{"formula": "C15H9BrN2O", "sg": "No. 2", "xc": "r2SCAN+rVV10", "E above hull [meV/atom]": 331, "atomization energy per atom [eV atom⁻¹]": 5.34, "density [g/cm3]": 1.72}
{"formula": "PbTlCsBr6", "sg": "No. 149", "xc": "r2SCAN+rVV10", "E above hull [meV/atom]": 65, "atomization energy per atom [eV atom⁻¹]": 2.72, "density [g/cm3]": 4.57, "energy of formation including the spin-orbit interaction [eV atom⁻¹]": -1.000}
{"formula": "Cu2ICl3", "sg": "No. 6", "xc": "r2SCAN+rVV10", "E above hull [meV/atom]": 26, "atomization energy per atom [eV atom⁻¹]": 2.90, "density [g/cm3]": 4.13, "energy of formation including the spin-orbit interaction [eV atom⁻¹]": -0.618}
{"formula": "Ca2ScSbO6", "sg": "C2/m", "xc": "DFT-r2SCAN", "E above hull [meV/atom]": 23, "atomization energy per atom [eV atom⁻¹]": 5.72, "density [g/cm3]": 4.64, "energy of formation including the spin-orbit interaction [eV atom⁻¹]": -2.939}
{"formula": "AcRb2SbTe4", "sg": "No. 10", "xc": "r2SCAN+rVV10", "E above hull [meV/atom]": 29, "atomization energy per atom [eV atom⁻¹]": 3.44, "density [g/cm3]": 5.33, "energy of formation including the spin-orbit interaction [eV atom⁻¹]": -1.148}
{"formula": "AgYSeS", "sg": "No. 166", "xc": "DFT-r2SCAN", "E above hull [meV/atom]": 58, "atomization energy per atom [eV atom⁻¹]": 4.57, "density [g/cm3]": 5.47}
{"formula": "C4H4N4O2Zn", "sg": "No. 14", "xc": "r2SCAN+rVV10", "E above hull [meV/atom]": 202, "atomization energy per atom [eV atom⁻¹]": 4.78, "density [g/cm3]": 2.32}
{"formula": "CsH3", "sg": "No. 63", "xc": "DFT-r2SCAN", "E above hull [meV/atom]": 19, "atomization energy per atom [eV atom⁻¹]": 2.03, "density [g/cm3]": 2.73}
{"formula": "Mo2Ca3Si3O12", "sg": "No. 230", "xc": "r2SCAN+U", "E above hull [meV/atom]": 0.0, "density [g/cm3]": 4.21}
{"formula": "NpSr2O2N2", "sg": "No. 139", "xc": "DFT-r2SCAN", "E above hull [meV/atom]": 2, "atomization energy per atom [eV atom⁻¹]": 5.57, "density [g/cm3]": 6.92, "energy of formation including the spin-orbit interaction [eV atom⁻¹]": -2.289}
{"formula": "Bi2EuCa3O", "sg": "No. 107", "xc": "r2SCAN+rVV10", "E above hull [meV/atom]": 1, "atomization energy per atom [eV atom⁻¹]": 4.19, "density [g/cm3]": 6.25, "energy of formation including the spin-orbit interaction [eV atom⁻¹]": -1.740}
{"formula": "NbHoO4", "sg": "No. 15", "xc": "DFT-r2SCAN", "remark": "4f levels left out", "E above hull [meV/atom]": 0.0, "density [g/cm3]": 7.35}
{"formula": "Cu3K2Ge5O14", "sg": "No. 2", "xc": "DFT-r2SCAN", "E above hull [meV/atom]": 27, "atomization energy per atom [eV atom⁻¹]": 4.62, "density [g/cm3]": 4.36}
{"formula": "C15H8Cl2Fe2O7", "sg": "No. 2", "xc": "r2SCAN+rVV10", "E above hull [meV/atom]": 381, "atomization energy per atom [eV atom⁻¹]": 5.23, "density [g/cm3]": 1.96}
{"formula": "FeAgNaBr5", "sg": "No. 15", "xc": "r2SCAN+U+rVV10", "E above hull [meV/atom]": 60, "density [g/cm3]": 4.08}
{"formula": "BaMnO4B", "sg": "No. 62", "xc": "r2SCAN+U", "E above hull [meV/atom]": 0.0, "density [g/cm3]": 4.96}
{"formula": "Na6Mg2C4O16S", "sg": "No. 203", "measured": "density 2.6 g/cm³ (tychite)", "xc": "DFT-r2SCAN", "E above hull [meV/atom]": 0.0, "atomization energy per atom [eV atom⁻¹]": 5.09, "density [g/cm3]": 2.62}
{"formula": "Li2AgRuF8", "sg": "Cmmm", "xc": "DFT-r2SCAN", "E above hull [meV/atom]": 43, "atomization energy per atom [eV atom⁻¹]": 3.86, "density [g/cm3]": 4.28}
{"formula": "YCmSe3", "sg": "No. 63", "xc": "r2SCAN+rVV10", "E above hull [meV/atom]": 11, "atomization energy per atom [eV atom⁻¹]": 5.44, "density [g/cm3]": 7.26, "M_tot [μB per formula unit]": 0.00, "energy of formation including the spin-orbit interaction [eV atom⁻¹]": -2.106}
{"formula": "Fe5Li5Si7O24", "sg": "No. 1", "xc": "r2SCAN+U", "E above hull [meV/atom]": 88, "density [g/cm3]": 2.65}
{"formula": "Ta2K4O7", "sg": "No. 12", "xc": "DFT-r2SCAN", "E above hull [meV/atom]": 90, "atomization energy per atom [eV atom⁻¹]": 5.56, "density [g/cm3]": 4.12, "energy of formation including the spin-orbit interaction [eV atom⁻¹]": -2.548}
{"formula": "PuK2O2Cl4", "sg": "No. 12", "xc": "r2SCAN+rVV10", "E above hull [meV/atom]": 0.0, "atomization energy per atom [eV atom⁻¹]": 4.16, "density [g/cm3]": 3.80, "energy of formation including the spin-orbit interaction [eV atom⁻¹]": -2.354}
{"formula": "PuK2CsCl6", "sg": "No. 146", "xc": "r2SCAN+U", "E above hull [meV/atom]": 41, "density [g/cm3]": 3.01}
{"formula": "BaSrNp2O6", "sg": "Cmmm", "xc": "DFT-r2SCAN", "E above hull [meV/atom]": 49, "atomization energy per atom [eV atom⁻¹]": 6.34, "density [g/cm3]": 7.93, "energy of formation including the spin-orbit interaction [eV atom⁻¹]": -3.386}